Calculated properties

Compound; Space group; Case; Theory; Result
Mg2Te3; C2/c; at a temperature of 300 K; r2SCAN+rVV10; "cubic anharmonic force as a percentage of the harmonic force at classical thermal displacements 22; 4ph percentage of the scattering rate of heat-carrying modes 9; percentage of κ_lat carried by phonon coherences 10"
MnSb2O4; P42/mbc; at 600 K; r2SCAN+U; "cubic anharmonic force as a percentage of the harmonic force at classical thermal displacements 25; 4ph percentage of the scattering rate of heat-carrying modes 30; percentage of κ_lat carried by phonon coherences 32"
gallium tantalate; Cmmm; at a temperature of 300 K; r2SCAN; "cubic anharmonic force as a percentage of the harmonic force at classical thermal displacements 13; 4ph percentage of the scattering rate of heat-carrying modes 9; percentage of κ_lat carried by phonon coherences 3"
Ba2CaSi4B2O14; I-42m; at 300 K; r2SCAN; cubic anharmonic force as a percentage of the harmonic force at classical thermal displacements 13
GdMoO4F; P21/c; at a temperature of 600 K; r2SCAN; "cubic anharmonic force as a percentage of the harmonic force at classical thermal displacements 20; 4ph percentage of the scattering rate of heat-carrying modes 32; percentage of κ_lat carried by phonon coherences 39"
double perovskite Mn2CrSbO6; -; at a temperature of 300 K; r2SCAN+U; "cubic anharmonic force as a percentage of the harmonic force at classical thermal displacements 15; 4ph percentage of the scattering rate of heat-carrying modes 21; percentage of κ_lat carried by phonon coherences 13"
MgIn2S4; I-42m; at 300 K; r2SCAN+rVV10; "cubic anharmonic force as a percentage of the harmonic force at classical thermal displacements 20; 4ph percentage of the scattering rate of heat-carrying modes 10; percentage of κ_lat carried by phonon coherences 1"
Nd3FeO6; Cmc21; at a temperature of 600 K; r2SCAN+U; "cubic anharmonic force as a percentage of the harmonic force at classical thermal displacements 24; 4ph percentage of the scattering rate of heat-carrying modes 10; percentage of κ_lat carried by phonon coherences 22"